Calculated properties

| crystal | symmetry | case | theory | remark | result |
|---|---|---|---|---|---|
| NaNiAsO₄ | R3̄, No. 148 | - | r2SCAN+U | - | elastic stiffness C15 -0.7 GPa |
| P6₃/mmc Mg (101̄0) grown on I4̄2m Cu₂ZnGeS₄ (103), fit 3 | - | - | r2SCAN+rVV10 | this method failed a lab check: work of separation | work of separation 1.35 J m⁻² |
| ordered Ga₀.₅Al₀.₅P₀.₅Sb₀.₅ | Pmc2₁, No. 26 | cell parameters taken from GaAlAsSb | PBEsol | - | softest optical mode frequency at q = 0 (negative if unstable) 55.19 cm^-1 |
| Cs₃Li₂NpBr₉ | P3̄m1, No. 164 | - | r2SCAN+rVV10 shifted to the HSE06 gap | - | calculated absorption edge offset above E_g 0.40 eV; direct absorption edge (α = 10 μm⁻¹) 4.78 eV; direct absorption coefficient at 589 nm 0.00 per μm; ideal solar cell efficiency η (thickness L = 0.5 μm, direct absorption) 8.0 % |